DFT results

junction between Al₀.₃₁₂₅Ga₀.₆₈₇₅As₀.₉₃₇₅P₀.₀₆₂₅ and GaAs (substrate: GaAs(001)) by HSE06+SOC → electron barrier from the first layer into the second -0.264 eV, hole barrier from the first layer into the second -0.204 eV, theoretical first layer's gap 1.772 eV, theoretical second layer's gap 1.304 eV
Sr7Sb3N2 (I4/mmm) by r2SCAN+rVV10 → volume 30 Å³/atom
monoclinic actinium indium chromium sulfide (Ac₂InCrS₆) (P2₁/c) by r2SCAN → volume 23 Å³/atom
orthorhombic NbRuPt intermetallic (Cmcm) by r2SCAN → reflectance (450 nm) 58 %, reflectance (550 nm) 61 %, reflectance (633 nm) 62 %, reflectance (650 nm) 62 %
Nb₃Si₂(111) [P4/mbm] on a Ba₂MgWO₆(111) [Fm-3m] substrate by r2SCAN+rVV10 (remark: this method failed a lab check: work of separation) → work of separation 1.43 J/m²
tetragonal CH₂N₄O (P4₁2₁2) by r2SCAN+rVV10 → mean Bader charge (C) 1.99 e, mean Bader charge (H) 0.56 e, mean Bader charge (O) -1.28 e, mean Bader charge (N) -0.46 e
cubic rubidium strontium uranium sulfide (Rb₄SrU₃S₁₂) (Im-3m) by r2SCAN+rVV10 → volume 29 Å³/atom
monoclinic manganese iron fluoride (MnFeF₄) (P2₁/c) by r2SCAN+U → electrons per atom (filled shells, Mn 3d) 5.1, band centre from the valence band top (filled shells, Mn 3d) -2.51 eV, electrons per atom (filled shells, Fe 3d) 6.1, band centre from the valence band top (filled shells, Fe 3d) -3.26 eV, electrons per atom (filled shells, F 2p) 5.7, band centre from the valence band top (filled shells, F 2p) -5.36 eV
monoclinic strontium copper arsenide (SrCu₃As₂) (C2/m) by r2SCAN+rVV10 → bulk modulus 74 GPa
monoclinic CuTeSe₂ (Cm) by r2SCAN+rVV10 → resistivity times mean free path along worst axis 262 ×10⁻¹⁶ Ω m²
cubic ScPdNiGa intermetallic (F-43m), Ti incorporated on the Sc sublattice (Ti_Sc), 1-in-8 replacement by HSE06 → substitution energy 0.5 eV
Y8PdTe4Se3 (R-3m) by r2SCAN+rVV10 → shear modulus 37.8 GPa, Young's modulus 95.7 GPa, Poisson ratio 0.27, density 6.10 g/cm³, hydrostatic bulk modulus 68.2 GPa, universal anisotropy index 1.4
In₀.₆₂₂Al₀.₃₇₈As (F-43m), substitutionally disordered alloy by HSE06 → theoretical band gap 1.3 eV
hexagonal silver niobium selenide (AgNbSe₂) (P6₃/mmc) by r2SCAN → field gradient Vzz (Se) 8.37 ×10²¹ V/m², field gradient's asymmetry (Se) 0.00
tetragonal La₃Ta₂P₂N₄ (I4/mmm) by r2SCAN → mean Bader charge (La) 1.81 e, mean Bader charge (Ta) 2.10 e, mean Bader charge (P) -1.41 e, mean Bader charge (N) -1.70 e
orthorhombic Zn₂GaO₂N (Cmc2₁), C incorporated on the N sublattice (C_N) by HSE06 → transition level above valence band (+1/0) 0.65 eV, transition level below conduction band (+1/0) 1.99 eV, transition level above valence band (0/-1) 1.76 eV, transition level below conduction band (0/-1) 0.87 eV